Pb(111) [Fm-3m]/CaCl2(010) [Pnnm], fit 3
functional: r2SCAN+rVV10 with HSE06 band edges
remark: this method failed a lab check: a barrier's change between two metals on one substrate
electron barrier: 2.43 eV
hole barrier: 4.61 eV

interface between amorphous Nb0.9Ti0.1O2.45 and SiGe
functional: r2SCAN with hybrid band edges
remark: a learned potential made the glass; this method failed its lab check
electron barrier: 0.386 eV
hole barrier: 4.137 eV

Rh(001) on a Li3PO4(010) substrate
functional: r2SCAN+rVV10 with HSE06 band edges
electron barrier: 4.42 eV

Fe3Al(111) [Fm-3m]/Al2O3(0001) [R-3c]
functional: r2SCAN+rVV10 with HSE06 band edges
remark: this method failed a lab check: a barrier's change between two metals on one substrate
electron barrier: 3.38 eV
hole barrier: 4.81 eV

TmAu(110) [Pm-3m]/SrCaGe(100) [Pnma]
functional: r2SCAN+rVV10 with HSE06 band edges
remark: this method failed a lab check: a barrier's change between two metals on one substrate; 4f levels left out
electron barrier: 0.398 eV
hole barrier: 0.458 eV

YCo3/4H-SiC(000-1) stack
functional: r2SCAN with HSE06 band edges
remark: this method failed its lab check
electron barrier: 2.03 eV
hole barrier: 1.11 eV

LaSe(100) [Fm-3m]/InP(110) [F-43m]
functional: r2SCAN+rVV10 with HSE06 band edges
remark: this method failed a lab check: a barrier's change between two metals on one substrate
electron barrier: 0.161 eV
hole barrier: 1.22 eV

Fm-3m Al(100) on P21/c La2Si2O7(100)
functional: r2SCAN+rVV10 with HSE06 band edges
remark: this method failed a lab check: a barrier's change between two metals on one substrate
electron barrier: 4.32 eV
hole barrier: 2.63 eV

ML PdS2/1T-TaSe2 interface
functional: r2SCAN+rVV10 with HSE06 band edges
remark: this method failed a lab check: a barrier's change between two contacts, against spectra
electron barrier: 1.067 eV
hole barrier: 1.17 eV

Fm-3m Co2FeAl(110) on Pbam PbZrO3(001)
functional: r2SCAN+rVV10 with HSE06 band edges
remark: this method failed a lab check: a barrier's change between two metals on one substrate
electron barrier: 0.90 eV
hole barrier: 2.64 eV

Mo3B2(201) [P4/mbm]/HfO2(100) [P42/nmc]
functional: r2SCAN+rVV10 with HSE06 band edges
remark: this method failed a lab check: a barrier's change between two metals on one substrate
electron barrier: 1.81 eV
hole barrier: 4.50 eV

TaAs(103) [I41md]/HgF2(111) [Fm-3m]
functional: r2SCAN+rVV10 with HSE06 band edges
remark: this method failed a lab check: a barrier's change between two metals on one substrate
electron barrier: -0.280 eV
hole barrier: 2.76 eV

Ga(010) on a tetragonal zirconia-structured ZrO2(101) substrate
functional: r2SCAN+rVV10 with HSE06 band edges
electron barrier: 1.85 eV

interface between amorphous Y0.8Be0.2O1.4 and Si
functional: r2SCAN with hybrid band edges
remark: a learned potential made the glass; this method failed its lab check
electron barrier: 2.03 eV
hole barrier: 2.875 eV

WB2/Ge(001) stack
functional: r2SCAN with HSE06 band edges
remark: this method failed its lab check
electron barrier: 0.49 eV
hole barrier: 0.16 eV

FeCo2Si/GaN(0001) stack
functional: r2SCAN with HSE06 band edges
remark: this method failed its lab check
electron barrier: 1.00 eV
hole barrier: 2.15 eV

Pt2Si(112) [I4/mmm]/RbAgO(100) [I4/mmm]
functional: r2SCAN+rVV10 with HSE06 band edges
remark: this method failed a lab check: a barrier's change between two metals on one substrate
electron barrier: 1.75 eV
hole barrier: 1.13 eV

Zr5Si3(10-10) [P63/mcm]/PrScO3(100) [Pnma]
functional: r2SCAN+rVV10 with HSE06 band edges
remark: this method failed a lab check: a barrier's change between two metals on one substrate; 4f levels left out
electron barrier: 1.94 eV
hole barrier: 4.12 eV

Cu3Au(111) on a polar orthorhombic hafnia-structured ZrO2(210) substrate
functional: r2SCAN+rVV10 with HSE06 band edges
electron barrier: 2.19 eV

Nb(110) [Im-3m]/CaSnO3(010) [Pnma], fit 4
functional: r2SCAN+rVV10 with HSE06 band edges
remark: this method failed a lab check: a barrier's change between two metals on one substrate
electron barrier: 0.490 eV
hole barrier: 3.72 eV

NbC(100) [Fm-3m]/AgScSe2(10-10) [P-3m1]
functional: r2SCAN+rVV10 with HSE06 band edges
remark: this method failed a lab check: a barrier's change between two metals on one substrate
electron barrier: 0.92 eV
hole barrier: 0.43 eV

NbIr3/Ga2AsSb(110) stack
functional: r2SCAN with HSE06 band edges
remark: this method failed its lab check
electron barrier: 0.26 eV
hole barrier: 0.15 eV

Co2MnSi(110) [Fm-3m]/AgYTe2(100) [P-421m]
functional: r2SCAN+rVV10 with HSE06 band edges
remark: this method failed a lab check: a barrier's change between two metals on one substrate
electron barrier: 1.13 eV
hole barrier: 0.30 eV

TiSi2(010) [Cmcm]/Ca4As2O(001) [I4/mmm]
functional: r2SCAN+rVV10 with HSE06 band edges
remark: this method failed a lab check: a barrier's change between two metals on one substrate
electron barrier: 0.42 eV
hole barrier: 1.44 eV